Compound; Space group; Method; Result
Rb₃Ca₂Br₇; I4/mmm, no. 139; G0W0 with the Bethe-Salpeter equation (from r2SCAN); "G0W0-BSE energy of the first direct exciton 6.42 eV; theoretical binding energy of the exciton associated with the optical gap 0.83 eV"
rutile tin dioxide; P4₂/mnm, no. 136; G0W0 with the Wannier-Mott model (from r2SCAN); G0W0-BSE energy of the first direct exciton 3.26 eV
InReO₄F₂; P1, no. 1; G0W0 with the Bethe-Salpeter equation (from r2SCAN); "G0W0-BSE energy of the first direct exciton 3.25 eV; theoretical binding energy of the exciton associated with the optical gap 1.97 eV"